DFT results

Calculations on an oxygen interstitial (O(i)) in trigonal hafnium diselenide (P-3m1) with r²SCAN+rVV10, against HSE06's band edges yield an acceptor energy level EA measured from the top of the valence band of 0.99 eV and an ionization energy of the deepest defect level, measured from the nearer band edge of 0.17 eV.